First-principles data

Task: estimate the PET-MAD-S 1.6 (machine-learned potential) result for Pb3S2I2 (C2/m, No. 12).
Answer: volume per atom 35.8 A^3/atom

Task: estimate the GGA-PBEsol result for SnSb2As (Pmm2, No. 25).
Answer: volume per atom 26.8 A^3/atom

Task: estimate the MS2 result for beta1-trinickel silicide (-2% biaxial strain in the (110) plane).
Answer: volume per atom 10.0 A^3/atom

Q: What does r2SCAN+rVV10 give for LaAg2Bi2 (Cmcm, No. 63)?
A: The volume per atom is 25.8 A^3/atom.

Task: estimate the GGA-PBEsol result for CuAgCoBr4 (I-4, No. 82).
Answer: volume per atom 26.3 A^3/atom

Q: What does revTPSS give for ScNbSi (P4/nmm, No. 129)?
A: The volume per atom is 18.3 A^3/atom.

Task: estimate the r2SCAN+rVV10 result for Cr2AsTe6 (P-31m).
Answer: volume per atom 26.4 A^3/atom

Task: estimate the MS0 result for In7P4As3 (R3m, No. 160) (R3m order with 29% unlike pairs).
Answer: volume per atom 27.1 A^3/atom